DFT results

compound & space group & system & theory & surface energy γ [J m-2] \\
\hline
(10$\bar{1}$0)-oriented Ba$_4$SiGe surface & #166 & 9.6 Å slab & PET-MAD-S 1.6 (machine-learned potential) & 0.43 \\